CrB-type YSi (Cmcm)
functional: a learned potential, quasi-harmonic to first order, on a structure that the potential relaxed and DFT didn't
thermal expansion coefficient along the c axis at 300 K from a machine-learned potential: 10.9 ppm/°C